{"compound": "ScGaSi", "space_group": "Cmcm", "method": "PBEsol", "unit cell volume (Z = 4) [Å³]": 203.6}
{"compound": "hexagonal Au1 Gd3 In3 Pt2", "space_group": "P-62m", "method": "PBEsol+U", "unit cell volume (9 atoms) [Å³]": 196.9}
{"compound": "Ba2GaSi3", "space_group": "Pmm2", "method": "r2SCAN+SOC", "unit cell volume (Z = 1) [Å³]": 155.0}
{"compound": "Sr2Sb2O2Se3", "space_group": "C2/m", "method": "HSE06", "unit cell volume [Å³]": 431.2, "number of atoms in the cell": 18}
{"compound": "trigonal Cd5 S4 Te2 Zn1", "space_group": "P3m1", "method": "Stillinger-Weber (force field)", "unit cell volume [Å³]": 318.0, "number of atoms in the cell": 12}
{"compound": "cubic strontium stannate", "space_group": "Pm-3m", "method": "CHGNet 0.3.0 (machine-learned potential)", "unit cell volume (Z = 1) [Å³]": 69.66}
{"compound": "tetragonal La1 Se2 Th1", "space_group": "P4/mmm", "method": "PBEsol", "unit cell volume (4 atoms) [Å³]": 104.5, "volume per atom [Å³]": 26.13}
{"compound": "K3NaAg2SbBi", "space_group": "P1", "method": "PBEsol", "unit cell volume (16 atoms) [Å³]": 512.3}
{"compound": "orthorhombic Al3 Nb1 O7", "space_group": "Cmcm", "method": "PBEsol", "unit cell volume [Å³]": 546.1, "number of atoms in the cell": 44}
{"compound": "rhombohedral ordered KTa₀.₅Nb₀.₅O₃", "space_group": "R3m", "method": "SevenNet-0 (machine-learned potential)", "unit cell volume (hexagonal axes, 30 atoms) [Å³]": 401.3}
{"compound": "monoclinic Ca1 Ge2 La1 Pd1", "space_group": "C2/m", "method": "r2SCAN", "unit cell volume [Å³]": 460.6, "number of atoms in the cell": 20, "volume per atom [Å³]": 23.03}
{"compound": "trigonal C4 Nb1 Si2 Ta1", "space_group": "P3m1", "method": "PBEsol", "unit cell volume [Å³]": 97.23, "number of formula units Z": 1}